{"compound": "L12 FePd3", "space_group": "Pm-3m", "system": "+1.5% equibiaxial strain in (110)", "method": "MEAM (force field)", "mean atomic volume [Å³ per atom]": 14.4}
{"compound": "K3Ce2PaSe6", "space_group": "C2/m", "method": "r2SCAN+rVV10", "mean net atomic charge of K from Bader analysis [e]": 0.80, "mean net atomic charge of Ce from Bader analysis [e]": 1.75, "mean net atomic charge of Pa from Bader analysis [e]": 2.02, "mean net atomic charge of Se from Bader analysis [e]": -1.32}
{"compound": "ScPd2Ag", "space_group": "P4/mmm", "method": "r²SCAN", "Pd quadrupolar coupling magnitude [MHz]": 142, "max. NQR freq. (Pd) [MHz]": 42.7, "principal EFG component Vzz at the Ag site [×10²¹ V/m²]": -5.42, "asymmetry parameter η of the Ag EFG tensor": 0.00}
{"compound": "Mg3Be4CO2N2", "space_group": "R-3m", "method": "r²SCAN", "density [g/cc]": 3.15, "energy relative to competing phases [meV/atom]": 10, "cohesive energy [eV atom⁻¹]": 5.16}
{"compound": "MgSb2Se4", "space_group": "C2/m", "system": "at 300 K", "method": "r2SCAN+rVV10", "third-order force as a percentage of the second-order force for classical thermal displacements": 19, "percentage contribution of four-phonon processes to the scattering of heat-carrying phonons": 6, "coherence contribution to lattice thermal conductivity in percent": 6}
{"compound": "La2IrAg", "space_group": "P21/m", "method": "r²SCAN", "C44 [GPa]": 21.5, "C55 [GPa]": 15.6, "C66 [GPa]": 25.8, "C15 [GPa]": 7.1, "C25 [GPa]": 2.9, "C35 [GPa]": -1.9}
{"compound": "amorphous LaAlO3", "system": "Bi on La's site, mean over sites", "method": "HSE06", "remark": "this method missed its lab check; a learned potential made the glass; often inside a band", "E_vert(+1→+2) referenced to the valence band maximum [eV]": -0.26, "vertical (Franck–Condon) +1 → +2 transition level below the CBM [eV]": 5.55, "E_vert(0→+1) referenced to the valence band maximum [eV]": -0.20, "vertical (Franck–Condon) 0 → +1 transition level below the CBM [eV]": 5.49}
{"compound": "ordered Sn0.2Si0.8C", "space_group": "I-4m2", "method": "PBEsol", "computed band gap [eV]": 1.04}
{"compound": "Mn2WGe", "space_group": "I4/mmm", "method": "r²SCAN", "bare intraband plasma frequency ħω_p [eV]": 3.32, "lowest bare plasma energy over all polarisations [eV]": 3.23, "energy of the lowest-lying plasmon [eV]": 20.56, "solar absorptance of an opaque sample [%]": 40, "T_lum (film thickness 10 nm) [%]": 18, "width of the photon-energy range with hyperbolic dispersion [eV]": 0.00}
{"compound": "Tl6SI4", "space_group": "P4/mnc", "method": "r2SCAN+rVV10", "B/G": 1.48, "longitudinal sound velocity [km s⁻¹]": 2.02, "transverse elastic wave velocity vt [km s⁻¹]": 1.20, "Debye velocity [km s⁻¹]": 1.33, "θ_Debye [K]": 120, "glass limit of κ_lat [W m⁻¹ K⁻¹]": 0.22}
{"compound": "ordered CaCd0.5Zn0.5Se2", "space_group": "Amm2", "method": "PET-MAD-S 1.6 (machine-learned potential)", "E_f [eV atom⁻¹]": -1.35}
{"compound": "NaCuZrTe3", "space_group": "Pnma", "method": "r2SCAN+rVV10", "principal EFG component Vzz at the Na site [×10²¹ V/m²]": 0.39, "asymmetry parameter η of the Na EFG tensor": 0.47, "Na quadrupolar coupling magnitude [MHz]": 0.979, "max. NQR freq. (Na) [MHz]": 0.507, "principal EFG component Vzz at the Cu site [×10²¹ V/m²]": 1.85, "asymmetry parameter η of the Cu EFG tensor": 0.23}
{"compound": "Fr4HgBi2", "space_group": "R-3m", "method": "r2SCAN+rVV10", "occupation n_5d per Hg atom": 9.9, "band center ε_5d − E_VBM of occupied Hg states [eV]": -7.14, "occupation n_6s per Bi atom": 1.9, "band center ε_6s − E_VBM of occupied Bi states [eV]": -9.87, "occupation n_6p per Bi atom": 4.5, "band center ε_6p − E_VBM of occupied Bi states [eV]": -0.75}
{"compound": "Ce6Mg23Si", "space_group": "Fm-3m", "method": "r²SCAN", "average QTAIM atomic volume of Ce [Å3]": 28.4, "average QTAIM atomic volume of Mg [Å3]": 24.8, "average QTAIM atomic volume of Si [Å3]": 33.9}
{"compound": "TiPt2In", "space_group": "P4/mmm", "system": "same cell size and shape as ScPt2In", "method": "r²SCAN", "lowest ω_opt(Γ) (< 0 if imaginary) [cm-1]": 67.40}
{"compound": "Ba2PtZn3Ge4", "space_group": "P-4m2", "method": "r²SCAN", "worst-axis ρ0λ [×10⁻¹⁶ Ω m²]": 54.3}
{"compound": "Zn3GeTe2F6", "space_group": "C2", "method": "r²SCAN", "highest longitudinal piezoelectric constant e [C m⁻²]": 0.40, "largest longitudinal piezoelectric modulus d [pC/N]": 8.3, "largest shear component of the piezoelectric strain tensor [pC/N]": 16.5, "magnitude of the hydrostatic piezoelectric coefficient dh [pC/N]": 2.8, "largest longitudinal open-circuit electric field per unit uniaxial stress [mV m/N]": 94.4, "largest squared electromechanical coupling coefficient for thickness vibration [%]": 2.4}
{"compound": "Cu2ZnSiTe3S", "space_group": "Cm", "method": "r2SCAN + spin-orbit coupling", "remark": "The undoped crystal's own electrons and holes change the coefficient by 10 μV/K or more up to 10¹⁸ per cm³ at 600 K and up to 10¹⁹ at 900 K, and the second set's often at heavier doping and lower temperature too. Those values, of which some even have their sign reversed, hang on the gap, and on giving electrons and holes the same relaxation time. r2SCAN usually makes a gap too narrow. HSE06 gives these bands a gap of 1.02 eV", "Seebeck coefficient α (undoped, direction of maximum σ, T = 300 K) [μV K⁻¹]": 91, "Seebeck coefficient α (undoped, direction of maximum σ, T = 600 K) [μV K⁻¹]": -22, "Seebeck coefficient α (undoped, direction of maximum σ, T = 900 K) [μV K⁻¹]": -54, "intrinsic Seebeck coefficient along the second most conductive axis at 300 K [μV K⁻¹]": -308, "intrinsic Seebeck coefficient along the second most conductive axis at 600 K [μV K⁻¹]": -164, "intrinsic Seebeck coefficient along the second most conductive axis at 900 K [μV K⁻¹]": -122}
{"compound": "B2 MgLa", "method": "PBEsol", "computed band gap [eV]": 0.00, "experiment": "band gap = 0 eV (a metal, no gap)"}
{"compound": "ZrGeTe3Se", "space_group": "Cmc2_1", "method": "HSE06", "computed direct gap Eg^dir [eV]": 0.71, "computed band gap including spin-orbit coupling [eV]": 0.52, "computed lowest direct energy gap with spin–orbit effects [eV]": 0.62}
{"compound": "TbCo4B", "space_group": "P6/mmm", "method": "r²SCAN", "C11 [GPa]": 259, "C12 [GPa]": 117, "C13 [GPa]": 110, "C33 [GPa]": 318, "C44 [GPa]": 75.6}
{"compound": "Sr2AgBi", "space_group": "Fm-3m", "method": "r2SCAN+rVV10", "computed band gap [eV]": 0.09}
{"compound": "ordered Cs1.5Rb0.5AuP", "space_group": "Pm", "method": "PBEsol", "remark": "doubtful", "relative permittivity εr (electronic contribution, averaged over directions)": 7.374, "isotropically averaged refractive index n(λ → ∞)": 2.716}
{"compound": "Ti5In3", "space_group": "P6_3/mcm", "method": "r²SCAN", "mean atomic volume [Å³ per atom]": 19.2}